Computed values

Calculations on HfZrFe2Ir2Al2 (P-4m2) with r²SCAN yield a field gradient's asymmetry (Hf) of 0.00, a field gradient Vzz (Zr) of 0.043 ×10²¹ V/m² and a field gradient's asymmetry (Zr) of 0.00.
Calculations on Sc4CoNi2Rh (R-3m, rhombohedral) with r²SCAN yield a field gradient's asymmetry (Rh) of 0.00.
With r²SCAN, we obtain for AgAu4Zn8 (Pmm2, orthorhombic) a field gradient's asymmetry (Ag) of 0.96.
Calculations on NiIrF6 (P-31c, trigonal) with r2SCAN+U yield a field gradient's asymmetry (Ni) of 0.00, a field gradient Vzz (F) of 18.1 ×10²¹ V/m² and a field gradient's asymmetry (F) of 0.12.
Calculations on Ba4YCu3O9 (Pm-3n, cubic) with r²SCAN yield a field gradient's asymmetry (Cu) of 0.07, a quadrupole coupling size (Cu) of 31.8 MHz and a highest NQR line (Cu) of 15.9 MHz.
Calculations on Zn4SeS3 (P-43m) with r²SCAN yield a field gradient's asymmetry (S) of 0.00, a quadrupole coupling size (S) of 2.51 MHz and a highest NQR line (S) of 1.26 MHz.
Calculations on LiCa3PtO6 (R-3c, rhombohedral) with r²SCAN yield a field gradient's asymmetry (O) of 0.10, a quadrupole coupling size (O) of 6.39 MHz and a highest NQR line (O) of 1.91 MHz.